Computed values

At the r2SCAN+rVV10 level, TaCu2LiTe4 in P-42m shows a unit cell volume (Z = 1) of 224.2 Å³. At the DFT (r2SCAN) level, Ga12RhY4 in Im-3m shows a unit cell volume of 627.3 Å³, a number of formula units Z of 2 and a volume per atom of 18.45 Å³. According to WC, A15 AuNb3 has a unit-cell volume of 140.0 Å³, a number of formula units Z of 2 and a volume per atom of 17.51 Å³. At the hybrid DFT (HSE06) level, InRu2Cr in R-3m (remark: not the ground state; doubtful) shows a unit cell volume (hexagonal axes, 12 atoms) of 180.7 Å³. At the DFT (r2SCAN) level, CuBa2O2F in R-3m shows a unit-cell volume (hexagonal axes) of 387.2 Å³ and a number of atoms in the cell of 18. At the DFT (PBEsol) level, Al2Y4La in R-3m shows a unit cell volume (hexagonal axes, Z = 3) of 568.9 Å³. According to DFT (r2SCAN), Cs2YScS4 in P-3m1 has a conventional cell volume of 220.5 Å³ and a number of atoms in the cell of 8. At the DFT (r2SCAN) level, Rb2NaRhF6 in Fm-3m shows a conventional cell volume of 607.2 Å³ and a number of formula units Z of 4. According to MACE-MPA-0 (machine-learned potential), CuYOSe in R3m has a cell volume (hexagonal axes, 12 atoms) of 219.2 Å³ and a volume per atom of 18.27 Å³. According to revPBE+D3, A15 V3Si in Pm-3n has a cell volume (Z = 2) of 97.20 Å³. According to DFT (LDA), CsCl-type IrAl has a volume of the conventional unit cell (Z = 1) of 26.22 Å³. According to DFT (r2SCAN), Ta2Zr5La3 in Pm has a volume of the conventional unit cell of 2150 Å³ and a number of formula units Z of 8. According to OFR2, NbV in Cmmm has a unit-cell volume of 61.99 Å³ and a number of formula units Z of 2. At the DFT (LDA) level, VMgLiO4 in Cmcm shows a unit-cell volume (28 atoms) of 287.3 Å³. At the r2SCAN+U level, NiCdCl5 in C2/c shows a volume of the conventional unit cell (Z = 4) of 665.8 Å³. According to DFT (LDA), Bi2Sc4AsTe in Cmmm has a volume of the conventional unit cell of 375.3 Å³, a number of formula units Z of 2 and a volume per atom of 23.45 Å³. According to hybrid DFT (HSE06), CaAuZn2 in R3m has a conventional cell volume (hexagonal axes) of 264.4 Å³ and a number of formula units Z of 3. According to SCAN+rVV10, Al3B5N5Sb3 in P3m1 has a volume of the unit cell of 192.8 Å³, a number of formula units Z of 1 and a volume per atom of 12.05 Å³. According to hybrid DFT (HSE06), GaZrCN in R3m has a cell volume V (hexagonal axes, 12 atoms) of 154.7 Å³. At the MACE-MPA-0 (machine-learned potential) level, ZnMg3O4 in I4/mmm shows a unit cell volume of 156.3 Å³ and a number of formula units Z of 2. At the mBEEF level, spinel CdAl2O4 in Fd-3m shows a cell volume V of 590.6 Å³ and a number of formula units Z of 8. At the rev-vdW-DF2 level, CaCl2 in R-3m shows a unit-cell volume (hexagonal axes) of 245.3 Å³, a number of formula units Z of 3 and a volume per atom of 27.25 Å³. At the PBE+D3 level, NbBiO4 in Pnna shows a conventional cell volume (Z = 4) of 336.2 Å³. According to r2SCAN+D3(BJ), InGaAlSb3 in P3m1 has a volume of the conventional unit cell (Z = 1) of 184.1 Å³.